Simulation summary

r2SCAN run on SrFe31 in Fm-3m finished: unit-cell volume (Z = 4) = 1567 Å³
PBEsol run on Ni2AlP in No. 14 finished: cell volume (16 atoms) = 193.4 Å³
r²SCAN+rVV10 run on La2HfTe5 in No. 62 finished: unit cell volume = 978.2 Å³, number of atoms in the cell = 32, volume per atom = 30.57 Å³
SevenNet-l3i5 (machine-learned potential) run on 2H-copper aluminum oxide in No. 194 finished: conventional cell volume = 81.79 Å³, number of atoms in the cell = 8
PET-OMat-S (machine-learned potential) run on FeRh2In in Fm-3m finished: conventional cell volume (16 atoms) = 244.6 Å³, volume per atom = 15.29 Å³
r2SCAN run on distrontium rhodate in No. 142 finished: unit cell volume (56 atoms) = 766.6 Å³
LDA run on Hf2SeS in Imm2 finished: unit cell volume = 139.4 Å³, number of formula units Z = 2
LDA run on hcp tantalum in No. 194 finished: cell volume V = 35.23 Å³, number of atoms in the cell = 2
vdW-DF-cx run on In2S2Se in No. 166 finished: conventional cell volume (hexagonal axes) = 348.7 Å³, number of formula units Z = 3, volume per atom = 23.24 Å³
r²SCAN+rVV10 run on LuRhSn in No. 189 finished: unit cell volume = 177.9 Å³, number of atoms in the cell = 9, volume per atom = 19.77 Å³
r2SCAN run on InAlPBi in No. 115 finished: unit cell volume (8 atoms) = 228.1 Å³
PET-MAD-S 1.6 (machine-learned potential) run on CuPt-ordered InAlP2 in R3m finished: volume of the unit cell (hexagonal axes) = 276.3 Å³, number of formula units Z = 3
r²SCAN+rVV10 run on C2H8Li2N8O8 in C2/c finished: cell volume (Z = 4) = 980.0 Å³, volume per atom = 8.750 Å³
CHGNet 0.3.0+D3(BJ) (machine-learned potential) run on ZrHfO4 in No. 115 finished: cell volume = 67.45 Å³, number of formula units Z = 1
r²SCAN+rVV10 run on WCo4 in No. 87 finished: unit cell volume = 114.5 Å³, number of atoms in the cell = 10
r2SCAN run on Be4ZnTe5 in No. 166 finished: unit cell volume (hexagonal axes) = 608.0 Å³, number of atoms in the cell = 30
PBEsol run on Mg2LiCuV2O8 in Amm2 finished: unit cell volume (Z = 2) = 302.1 Å³
HSE06 run on Na2La2ZnO5 in P3m1 finished: unit cell volume = 154.0 Å³, number of atoms in the cell = 10
r²SCAN+D3(BJ)-ATM run on Sc2Ti4O11 in No. 12 finished: cell volume (34 atoms) = 398.2 Å³
PET-OMat-S (machine-learned potential) run on Hf6FeAs2 in No. 189 finished: unit-cell volume = 169.3 Å³, number of formula units Z = 1
r2SCAN run on Li4Y2Zr3N7 in P-3m1 finished: volume of the conventional unit cell = 182.9 Å³, number of atoms in the cell = 16, volume per atom = 11.43 Å³
MS-B86bl run on Pb3TeO4I2 in No. 38 finished: unit cell volume = 468.6 Å³, number of formula units Z = 2, volume per atom = 23.43 Å³
r2SCAN run on Ti3CN2 in Cmmm finished: volume of the conventional unit cell = 233.3 Å³, number of atoms in the cell = 24, volume per atom = 9.720 Å³
r2SCAN run on Y2CuGe6 in No. 38 finished: unit cell volume (18 atoms) = 349.9 Å³, volume per atom = 19.44 Å³